Cs2NaRhI6 (Fm-3m) was studied in r2SCAN+rVV10, where its formation energy relative to the convex hull equals 50 meV per atom, its cohesive energy E_c equals 2.83 eV per atom, its ρ_calc equals 4.95 g/cc and its formation energy with SOC equals -1.097 eV per atom. ordered inverse spinel MgGa2O4 (P4_122) was studied in r2SCAN meta-GGA, where its average second-order on-site IFC of Mg atoms equals 212 N/m, its average second-order on-site IFC of Ga atoms equals 312 N/m and its average second-order on-site IFC of O atoms equals 243 N/m.